1. Co1 Na2 O2 (R-3m): r2SCAN+rVV10 (remark: another spin order may be lower) net moment 3.43 μB/formula unit
2. BaSnMoO6 (Pna21): r²SCAN net moment 0.00 μB/formula unit
3. Co1 Fe1 Sc4 (P4/mmm): PBEsol+SOC net moment 0.63 μB/formula unit
4. Ni2 Pd4 Pt3 (Fmm2): HISS (remark: another spin order may be lower) net moment 5.16 μB/formula unit